With HSE, we obtain for TiCs<sub>2</sub>Te<sub>3</sub> in Cmcm, #63 a calculated bandgap energy of 1.16 eV.
With r2SCAN+rVV10, we obtain for KHfTa16Bi2 in P4mm a formation enthalpy of -0.03 eV atom⁻¹.
Calculations on p-type carriers in Li<sub>2</sub>Sn(OH)<sub>6</sub>·2H<sub>2</sub>O in P2<sub>1</sub>/c, #14 with HSE06 + spin-orbit coupling (remark: The holes are so heavy that they may hop rather than move in bands, which the calculation assumes) yield a Seebeck coefficient at 900 K and a carrier concentration of 1e+18 cm⁻³ of 914 uV/K, a Seebeck coefficient at 900 K and a carrier concentration of 1e+19 cm⁻³ of 716 uV/K, a Seebeck coefficient at 900 K and a carrier concentration of 1e+20 cm⁻³ of 518 uV/K and a Seebeck coefficient at 900 K and a carrier concentration of 1e+21 cm⁻³ of 320 uV/K.
With r2SCAN+rVV10, we obtain for ZnMgKBr<sub>5</sub> in C2/c, #15 a V<sub>zz</sub> at the K nucleus of 1.77 ×10²¹ V/m², an EFG asymmetry parameter η at the K site of 0.08, a magnitude of e²qQ/h at the K site of 2.58 MHz, a frequency of the uppermost K NQR line of 1.29 MHz, a V<sub>zz</sub> at the Mg nucleus of -1.31 ×10²¹ V/m² and an EFG asymmetry parameter η at the Mg site of 0.49.